| compound | space group | case | method | median free path (heat carriers) [nm] | median speed (heat carriers) [km/s] | median lifetime (heat carriers) [ps] |
|---|---|---|---|---|---|---|
| triclinic Fe1 Mn1 O6 Ti2 | #1 | at 600 kelvin | r2SCAN+U | 17 | 3.8 | 3.8 |
| monoclinic B1 F3 O1 Sr1 | #14 | at 300 kelvin | r²SCAN | 3.4 | 2.2 | 1.6 |
| hexagonal Au1 Ge1 La3 Se7 | #173 | at 300 kelvin | r2SCAN+rVV10 | 37 | 1.9 | 20 |
| monoclinic Na2SnO3 (sodium stannate) | #15 | at 300 kelvin | r²SCAN | 28 | 3.4 | 7.8 |
| CuAl2-type Ta2Ni | - | at 600 kelvin | r²SCAN | 24 | 2.3 | 12 |
| orthorhombic Gd3 Nb1 O7 | #62 | at 300 kelvin | r²SCAN | 12 | 2.5 | 5.6 |
| trigonal Ag1 Cr1 F6 Mg1 | #163 | at 300 kelvin | r2SCAN+U | 8.2 | 1.9 | 4.2 |
| tetragonal Al1 Co2 Nb2 Sb1 | #122 | at 600 kelvin | r²SCAN | 31 | 3.3 | 8.1 |
| tetragonal O4 Pd1 Zn2 | #91 | at 600 kelvin | r²SCAN | 110 | 3.1 | 27 |
| tetragonal Ce1 Na6 O5 | #107 | at 300 kelvin | r²SCAN | 13 | 2.9 | 3.7 |
| orthorhombic Al1 O8 Ru1 Sr4 | #65 | at 300 kelvin | r²SCAN | 43 | 3.5 | 12 |
| orthorhombic N2 S1 Sr4 | #63 | at 300 kelvin | r²SCAN | 9.6 | 2.3 | 4.2 |
| monoclinic Au1 Sb1 Te1 | #15 | at 300 kelvin | r2SCAN+rVV10 | 37 | 1.4 | 26 |
| monoclinic As3 Be2 P1 Si2 | #5 | at 300 kelvin | r²SCAN | 610 | 3.5 | 160 |
| SmNbO4 | C2/c | at 600 K | r²SCAN | 5.4 | 2.9 | 1.8 |
| trigonal F6 Sr1 V1 Zn1 | #149 | at 300 kelvin | r2SCAN+U | 18 | 2.4 | 6.8 |
| tetragonal O6 Pt1 Sc1 Ta1 | #102 | at 600 kelvin | r²SCAN | 41 | 3.1 | 11 |
| tetragonal Be1 Mg1 Te2 | #122 | at 600 kelvin | r2SCAN+rVV10 | 39 | 2.0 | 19 |
| SrCaCuO3 | C2/m | at 600 K | r²SCAN | 11 | 3.4 | 3.2 |
| orthorhombic As1 Cd1 P1 | #24 | at 600 kelvin | r²SCAN | 32 | 2.0 | 16 |
| orthorhombic Al1 P1 Se4 | #23 | at 300 kelvin | r2SCAN+rVV10 | 17 | 3.2 | 5.2 |
| Ba3Al10GeO20 | C2/m | at 600 K | r²SCAN | 27 | 3.2 | 7.9 |
| Y2HfO5 | Pnma | at 600 K | r²SCAN | 20 | 2.9 | 6.5 |
| monoclinic Cu2 Se2 Sn1 Te2 Zn1 | #5 | at 300 kelvin | r2SCAN+rVV10 | 130 | 2.1 | 57 |
| half-Heusler ScPtSb | - | at 300 kelvin | r²SCAN | 83 | 2.2 | 37 |
| tetragonal Bi2 Br1 O4 Pr1 | #123 | at 600 kelvin | r²SCAN | 14 | 2.1 | 6.6 |
| tetragonal Bi2 Br1 Ho1 O4 | #123 | at 300 kelvin | r²SCAN | 38 | 2.1 | 18 |
| BaAl4Sb2O12 | I4/m | at 300 K | r²SCAN | 57 | 3.1 | 21 |
| monoclinic Al2 In1 P3 | #9 | at 300 kelvin | r²SCAN | 540 | 3.3 | 140 |
| monoclinic Gd1 Lu3 S6 | #11 | at 300 kelvin | r²SCAN | 34 | 2.1 | 15 |
| orthorhombic Ba5 Se1 Te4 | #71 | at 300 kelvin | r2SCAN+rVV10 | 28 | 1.5 | 15 |
| tetragonal Bi2 Ca2 Cs1 Rb1 | #99 | at 600 kelvin | r2SCAN+rVV10 | 7.6 | 1.5 | 5.2 |